Computed values

Nowotny–Juza lithium zinc nitride was studied in DFT (r2SCAN), where its maximum longitudinal piezoelectric stress coefficient equals 0.36 C/m2, its maximum longitudinal piezoelectric strain coefficient equals 2.3 pC/N, its max. shear d coefficient equals 4.0 pC/N, its unsigned hydrostatic piezo coefficient dh equals 0.0 pC/N, its max. longitudinal piezo voltage constant g equals 17.7 mV m/N and its highest electromechanical coupling constant K² (thickness mode) equals 0.4 %.
Within DFT (r2SCAN), ZnInGaSeS3 (P1, no. 1) is found to have a maximum longitudinal piezoelectric stress coefficient of 0.28 C/m2, a maximum longitudinal piezoelectric strain coefficient of 4.0 pC/N, a max. shear d coefficient of 8.0 pC/N, an unsigned hydrostatic piezo coefficient dh of 0.4 pC/N, a max. longitudinal piezo voltage constant g of 50.4 mV m/N and a highest electromechanical coupling constant K² (thickness mode) of 1.1 %.
rhombohedral potassium iodate was studied in DFT (r2SCAN), where its maximum longitudinal piezoelectric stress coefficient equals 1.51 C/m2, its maximum longitudinal piezoelectric strain coefficient equals 63.3 pC/N, its max. shear d coefficient equals 59.5 pC/N, its unsigned hydrostatic piezo coefficient dh equals 47.8 pC/N, its max. longitudinal piezo voltage constant g equals 419 mV m/N and its highest electromechanical coupling constant K² (thickness mode) equals 52.8 %.